Calculated properties

As1 Co1 Te1 in P2_13, temperature: 300
functional: self-consistent phonons (a learned potential corrected by r2SCAN+rVV10, on DFT's structure as the potential relaxed it when warm)
SCPH lowest static phonon frequency of the superlattice at room temperature with an interatomic potential corrected to the r2SCAN level: 77 cm-1
lowest cell-doubling ω_static (SCPH, 300 K, r2SCAN-corrected MLP): 79 cm-1
static ω(Γ) of the lowest optical branch at room temperature (SCPH, ML potential corrected to r2SCAN): 113 cm-1
anharmonicity score σ^A with quantum zero-point fluctuations at room temperature from SCPH using an r2SCAN-corrected machine-learned potential: 0.15
mean atomic volume at room temperature by SCPH with an r²SCAN-corrected machine-learned force field: 17.85 A^3/atom
SCPH lattice vibrational free energy at room temperature (r2SCAN-corrected machine-learned force field): -6.3 meV/atom